Computed values

When Ca2InF7 (P21/c) is calculated with r2SCAN shifted to the HSE06 gap, the direct absorption onset at α = 1 μm⁻¹ is 7.65 eV, the computed optical absorption onset relative to E_g is 0.08 eV, the direct absorption onset at α = 10 μm⁻¹ is 8.33 eV, the α at 589 nm (direct transitions only) is 0.00 per μm and the ideal PCE at 0.5 μm absorber thickness (direct transitions only) is 0.0 %.
We ran r2SCAN+rVV10 shifted to the HSE06 gap on KLi2Br3 (No. 71) and found that its direct absorption onset at α = 1 μm⁻¹ is 5.65 eV, its computed optical absorption onset relative to E_g is 0.11 eV, its direct absorption onset at α = 10 μm⁻¹ is 6.55 eV, its α at 589 nm (direct transitions only) is 0.00 per μm and its ideal PCE at 0.5 μm absorber thickness (direct transitions only) is 0.0 %.
We ran r2SCAN+rVV10 shifted to the HSE06 gap on Sr2CaMgSe4 (No. 10) and found that its direct absorption onset at α = 1 μm⁻¹ is 3.52 eV, its computed optical absorption onset relative to E_g is 0.48 eV, its direct absorption onset at α = 10 μm⁻¹ is 4.01 eV, its α at 589 nm (direct transitions only) is 0.00 per μm and its ideal PCE at 0.5 μm absorber thickness (direct transitions only) is 1.4 %.
When C10H10N4 (No. 18) is calculated with r2SCAN+rVV10 shifted to the HSE06 gap, the direct absorption onset at α = 1 μm⁻¹ is 4.13 eV, the computed optical absorption onset relative to E_g is 0.27 eV, the direct absorption onset at α = 10 μm⁻¹ is 4.68 eV, the α at 589 nm (direct transitions only) is 0.00 per μm and the ideal PCE at 0.5 μm absorber thickness (direct transitions only) is 0.0 %.
We ran r2SCAN+rVV10 shifted to the HSE06 gap on K4CdBr6 (No. 167) and found that its direct absorption onset at α = 1 μm⁻¹ is 4.77 eV, its computed optical absorption onset relative to E_g is 0.26 eV, its direct absorption onset at α = 10 μm⁻¹ is 5.16 eV, its α at 589 nm (direct transitions only) is 0.00 per μm and its ideal PCE at 0.5 μm absorber thickness (direct transitions only) is 0.0 %.
We ran r2SCAN shifted to the HSE06 gap on Li2Mg3F8 (Cmce) and found that its direct absorption onset at α = 1 μm⁻¹ is 9.46 eV, its computed optical absorption onset relative to E_g is 0.12 eV, its direct absorption onset at α = 10 μm⁻¹ is 10.14 eV, its α at 589 nm (direct transitions only) is 0.00 per μm and its ideal PCE at 0.5 μm absorber thickness (direct transitions only) is 0.0 %.
When Ba(NO2)2·H2O (No. 170) is calculated with r2SCAN shifted to the HSE06 gap, the direct absorption onset at α = 1 μm⁻¹ is 4.45 eV, the computed optical absorption onset relative to E_g is 0.08 eV, the direct absorption onset at α = 10 μm⁻¹ is 6.29 eV, the α at 589 nm (direct transitions only) is 0.00 per μm and the ideal PCE at 0.5 μm absorber thickness (direct transitions only) is 0.0 %.